Simulation summary

r2SCAN meta-GGA predicts that MgAg2In in P4/mmm has a 400–700 nm absorption cross section per volume of a sphere in water in the small-particle limit of 9.6 μm²/μm³ and a 700–1350 nm absorption cross section per volume of a sphere in water in the small-particle limit of 3.3 μm²/μm³. r2SCAN meta-GGA predicts that Ta5Mn in P4/mmm has a real permittivity ε′ at 633 nm of -1.6 and an imaginary relative permittivity (2nk) at 633 nm of 23.